- CuCrF6 (R-3): r2SCAN+U effective density of states at the valence band edge at 300 K 3.4e+20 cm⁻³, energy offset ΔE to the next same-spin valence band 0.00 eV, separation of the valence-band edges of the two spin channels 1.45 eV
- CrLi2O8V3 (C2/c, No. 15): r2SCAN+U effective density of states at the valence band edge at 300 K 2.3e+20 cm⁻³, energy offset ΔE to the next same-spin valence band 0.04 eV, separation of the valence-band edges of the two spin channels 0.89 eV
- CrF11Sn2 (Iba2, No. 45): r2SCAN+U effective density of states at the valence band edge at 300 K 8.7e+20 cm⁻³, energy offset ΔE to the next same-spin valence band 0.00 eV, separation of the valence-band edges of the two spin channels 1.21 eV
- AgO5PPu (C2/c, No. 15): r²SCAN effective density of states at the valence band edge at 300 K 7.7e+20 cm⁻³, energy offset ΔE to the next same-spin valence band 0.19 eV, separation of the valence-band edges of the two spin channels 0.92 eV
- CsBaMnS4 (P21/m): r2SCAN+rVV10 effective density of states at the valence band edge at 300 K 5.5e+19 cm⁻³, energy offset ΔE to the next same-spin valence band 0.00 eV, separation of the valence-band edges of the two spin channels 0.22 eV
- F6InVZn (C2, No. 5): r2SCAN+U effective density of states at the valence band edge at 300 K 2.3e+20 cm⁻³, energy offset ΔE to the next same-spin valence band 0.12 eV, separation of the valence-band edges of the two spin channels 0.53 eV
- V(SeO3)2 (P21/c): r2SCAN+U effective density of states at the valence band edge at 300 K 1.9e+20 cm⁻³, energy offset ΔE to the next same-spin valence band 0.00 eV, separation of the valence-band edges of the two spin channels 1.22 eV
- Br6CaCe (C2/m, No. 12): r2SCAN+rVV10 effective density of states at the valence band edge at 300 K 2.3e+20 cm⁻³, valence-band separation Ev1 − Ev2 0.06 eV
- C26H22Cu3N8O10 (P-1, No. 2): r2SCAN+rVV10 effective density of states at the valence band edge at 300 K 3.3e+20 cm⁻³, energy offset ΔE to the next same-spin valence band 0.07 eV, separation of the valence-band edges of the two spin channels 0.00 eV
- Ag5CrBr8 (Cmmm): r2SCAN+U+rVV10 effective density of states at the valence band edge at 300 K 2.5e+19 cm⁻³, energy offset ΔE to the next same-spin valence band 0.01 eV, separation of the valence-band edges of the two spin channels 0.05 eV
- PaPuMoO6 (P-31c): r²SCAN effective density of states at the valence band edge at 300 K 5.9e+20 cm⁻³, energy offset ΔE to the next same-spin valence band 0.01 eV, separation of the valence-band edges of the two spin channels 2.47 eV
- CoLa2O5Rb (P4/mbm, No. 127): r2SCAN+U effective density of states at the valence band edge at 300 K 2e+20 cm⁻³, energy offset ΔE to the next same-spin valence band 0.00 eV, separation of the valence-band edges of the two spin channels 0.08 eV